Simulation summary

Cu3Ag3Al2 in Pmm2, superlattice period 1 + 1
functional: OFR2
D(E) averaged from about 0.4 eV below to about 0.4 eV above E_F: 0.313 states/eV per atom

Au12Bi3Sb in Fmm2, on the lattice of Au12Sn3Sb
functional: r2SCAN
D(E) averaged from about 0.4 eV below to about 0.4 eV above E_F: 0.327 states/eV per atom

MoNiAl10 in R-3, nickel-site lithium (Li_Ni), 1 out of 4
functional: PBEsol
D(E) averaged from about 0.4 eV below to about 0.4 eV above E_F: 0.479 states/eV per atom

YSi in P2_1/m
functional: rev-vdW-DF2
D(E) averaged from about 0.4 eV below to about 0.4 eV above E_F: 0.551 states/eV per atom

LaNi4Si2 in I4/mcm
functional: r2SCAN+rVV10
D(E) averaged from about 0.4 eV below to about 0.4 eV above E_F: 0.611 states/eV per atom

tetragonal GeP in I4mm, neutral Ge-on-P antisite, 32-atom cell
functional: HISS
D(E) averaged from about 0.4 eV below to about 0.4 eV above E_F: 0.202 states/eV per atom

Zr4S2Se5Te in P3m1, (0001) biaxial strain, ε_∥ = -1.5%, ε_⊥ = 0
functional: rev-vdW-DF2
D(E) averaged from about 0.4 eV below to about 0.4 eV above E_F: 0.220 states/eV per atom
elastic strain energy: 4.958 meV atom⁻¹
direction-averaged in-plane stress σ_ip (positive for tension): -2.107 GPa

LiTl2TiCl6 in R-3, neutral thallium vacancy (V_Tl), simulation box of 40 atoms
functional: HSE06
D(E) averaged from about 0.4 eV below to about 0.4 eV above E_F: 0.034 states/eV per atom
spin polarisation near the Fermi level: 36.02 %
net spin magnetization integrated over the cell: 3 μ_B
highest spin moment of any atom: 0.862 μ_B

Zr5Sb4 in P6_3/mcm, (11-20) biaxial strain, ε_∥ = -3%, ε_⊥ = 0
functional: PBEsol
D(E) averaged from about 0.4 eV below to about 0.4 eV above E_F: 0.560 states/eV per atom
elastic strain energy: 35.92 meV atom⁻¹
direction-averaged in-plane stress σ_ip (positive for tension): -9.623 GPa

MgIn2Hf3Ir6 in Immm
functional: r2SCAN+SOC
D(E) averaged from about 0.4 eV below to about 0.4 eV above E_F: 0.246 states/eV per atom

Ru3PtPdNi7 in Pmmm
functional: AM05
D(E) averaged from about 0.4 eV below to about 0.4 eV above E_F: 1.760 states/eV per atom

Mg5ZnGa6 in Immm, magnesium-site aluminum (Al_Mg) (site 1 of 3), 1 out of 15
functional: HSE06
D(E) averaged from about 0.4 eV below to about 0.4 eV above E_F: 0.312 states/eV per atom

Mo2CrWMn2Al2 in P-4m2
functional: mBEEF
remark: doubtful
D(E) averaged from about 0.4 eV below to about 0.4 eV above E_F: 0.762 states/eV per atom
spin polarisation near the Fermi level: -3.39 %
highest spin moment of any atom: 3.326 μ_B

Sc2IrO6 in P4_2/mnm
functional: LDA
D(E) averaged from about 0.4 eV below to about 0.4 eV above E_F: 0.590 states/eV per atom

Pt4Zn3Al in C2/m
functional: HSE06
remark: doubtful
D(E) averaged from about 0.4 eV below to about 0.4 eV above E_F: 0.141 states/eV per atom

MgRuO4 in P2_1/c
functional: MS0
D(E) averaged from about 0.4 eV below to about 0.4 eV above E_F: 0.620 states/eV per atom